Compound & Space group & Method & Spin magnetisation [T] \\
\hline
MnCo2Zn2 & R-3m & r²SCAN with spin–orbit coupling & 1.18 \\
Pd9Pt2Zn & P4/mmm & r²SCAN with spin–orbit coupling & 0.20 \\
Mn2Pt9Bi & P4/mmm & r²SCAN with spin–orbit coupling & 0.61 \\
AlVO3 & Pnma & r²SCAN with spin–orbit coupling & 0.52 \\
FePdSi & P4/nmm & r²SCAN with spin–orbit coupling & 0.58 \\
Co3Ru & P63/mmc & r²SCAN with spin–orbit coupling & 1.63 \\
Fe2Ni8Cu & C2/m & r²SCAN with spin–orbit coupling & 1.11 \\
GdInF6 & Fm-3m & r²SCAN with spin–orbit coupling & 0.52 \\
VFe5Si4 & P4/mmm & r²SCAN with spin–orbit coupling & 0.06 \\
CoNi2 & I4/mmm & r²SCAN with spin–orbit coupling & 1.18 \\
LaFe2GeSi & I4mm & r²SCAN with spin–orbit coupling & 0.69 \\
Fe6SiB2 & Immm & r²SCAN with spin–orbit coupling & 1.76 \\
BaAg2CrS4 & I222 & r²SCAN with spin–orbit coupling & 0.12 \\
Fe5Co6Rh & Cmmm & r²SCAN with spin–orbit coupling & 2.23 \\
Ce2Fe17H3 & R-3m & r²SCAN with spin–orbit coupling & 1.75 \\
Li6CrO5Br & I-4m2 & r²SCAN with spin–orbit coupling & 0.08 \\
V3Si2 & P4/mbm & r²SCAN with spin–orbit coupling & 0.14 \\
Fe4Co & Fmmm & r²SCAN with spin–orbit coupling & 2.53 \\
TaMnSi & Pnma & r²SCAN with spin–orbit coupling & 0.58 \\
MnPt5Au2 & I4/mmm & r²SCAN with spin–orbit coupling & 0.51 \\
ScMn2SiC & Cmcm & r²SCAN with spin–orbit coupling & 0.59 \\
HfCoRhPt & Pmmm & r²SCAN with spin–orbit coupling & 0.33 \\
Ba2ZrVS6 & Fm-3m & r²SCAN with spin–orbit coupling & 0.05 \\
MnNiPdPt & Pmmm & r²SCAN with spin–orbit coupling & 1.13 \\
Zr4Fe3Rh & Pmmm & r²SCAN with spin–orbit coupling & 0.17 \\
Ni5Ir & C2/m & r²SCAN with spin–orbit coupling & 0.84 \\
Ti4TaFe & C2/m & r²SCAN with spin–orbit coupling & 0.06 \\
Ba3Cu3Sc4O12 & I4/mcm & r²SCAN with spin–orbit coupling & 0.12 \\
MnFeCo2P2 & Pmc21 & r²SCAN with spin–orbit coupling & 0.90 \\
VNiRh2 & P4/mmm & r²SCAN with spin–orbit coupling & 0.16 \\
RbVP2O7 & P21/c & r²SCAN with spin–orbit coupling & 0.15 \\
Ni9CuSn2 & P4/mmm & r²SCAN with spin–orbit coupling & 0.24 \\